Within r2SCAN, TiRh2Au (space group P4/mmm) is found to have a states at the Fermi level per eV per atom of its element (Ti 3d) of 0.24, a states at the Fermi level per eV per atom of its element (Rh 4d) of 0.90 and a states at the Fermi level per eV per atom of its element (Au 5d) of 0.30.

Within r2SCAN, YRuBO5 (space group P-1) is found to have a shear modulus of 89 GPa and a Young's modulus of 228 GPa.

Substitutional Te on the Sb site (Te(Sb)) in Ca3SbBO3 (space group P63/mmc) (under the most favorable growth conditions for the defect) was studied in r2SCAN with HSE06 band edges, where its formation energy with Fermi level at valence band top (charge +1) equals -1.10 eV, its formation energy with Fermi level at valence band top (charge 0) equals 1.52 eV and its formation energy with Fermi level at valence band top (charge -1) equals 4.46 eV.

Nd(ClO4)3 (space group P63/m) was studied in r2SCAN, where its distance to the next valence band equals 0.00 eV.

CsReOF6 (space group P21/c) was studied in HSE06, where its calculated least direct gap equals 5.16 eV, its calculated band gap with spin-orbit coupling equals 5.02 eV and its calculated least direct gap with spin-orbit coupling equals 5.02 eV.

Within HSE06, YNb2O5N (space group P1) is found to have a calculated band gap of 3.64 eV.

Within r2SCAN, Cr2ZrN4 (space group Pbcn) is found to have a net magnetic moment of 0.00 μB/atom.

Ta3Ni2Ga (space group C2/m) was studied in r2SCAN, where its states at Fermi level equals 0.72 per eV per atom.

Within HSE06, the P-C pair (P(Ge)–C(Si)) in zincblende Si0.5Ge0.5 (space group F-43m) (ordered arrangement of the alloy atoms) (remark: C_Si–P_Ge(0) can rearrange into a lower defect; C_Si–P_Ge(-1) can rearrange into a lower defect) is found to have a transition level above valence band (0/-1) of 0.93 eV and a transition level below conduction band (0/-1) of 0.16 eV.

Within r2SCAN, Mg6Al7 (space group R-3m) is found to have an electron phonon coupling lambda of 0.39, a three lowest branches share of lambda of 18 %, a superconducting temperature of 0.29 K, a superconducting temperature anisotropic of 0.29 K, a superconducting temperature by McMillan's formula of 0.35 K and a superconducting temperature by Allen and Dynes formula of 0.36 K.

Within rVV10, VMnFeGa (space group F-43m) (under uniaxial strain of +2.4% in the [111] direction) is found to have an orbital moment of the most magnetic element of 0.031 μB, an energy relative to the unstrained cell of 6.658 meV/atom and a uniaxial stress, positive in tension of 7.095 GPa.

Within r2SCAN, La3Zn2Ge (space group P-3m1) is found to have a colour CIELAB (L*) of 80, a colour CIELAB (a*) of 3, a colour CIELAB (b*) of 2 and a colour CIELAB (C*) of 4.

Within r2SCAN+rVV10, Na2ZnSn2S6 (space group Fdd2) is found to have a quadrupole coupling size (Zn) of 2.20 MHz, a highest NQR line (Zn) of 0.586 MHz, a field gradient Vzz (Sn) of 8.09 ×10²¹ V/m² and a field gradient's asymmetry (Sn) of 0.75.

C10H10Cl4N2Pt (space group C2/m) (pressure: 1.5 GPa) was studied in LDA, where its mean electron effective mass equals 2.40 m_e.

Hole-type charge carriers in TlSe-type In0.5Ga0.5Se was studied in r2SCAN with spin–orbit coupling (remark: The undoped crystal's own electrons and holes change the coefficient by 10 μV/K or more up to 10²⁰ per cm³ at 300 K, up to 10²⁰ at 600 K and up to 10²⁰ at 900 K, and the second set's often at heavier doping and lower temperature too. Those values hang on the overlap, and on giving electrons and holes the same relaxation time. r2SCAN can close a real gap. HSE06 gives these bands a gap of 0.10 eV), where its highest power factor over relaxation time (with a coefficient of at least 100 microvolt per K, 600 K) equals 12 ×10¹⁰ W/(m K² s) and its highest power factor over relaxation time (with a coefficient of at least 100 microvolt per K, 900 K) equals 19 ×10¹⁰ W/(m K² s).

CaCu (space group Cmcm) (in the unit cell of CaAu) was studied in PBEsol (remark: without LO-TO splitting), where its highest zone-center phonon frequency equals 182 cm-1.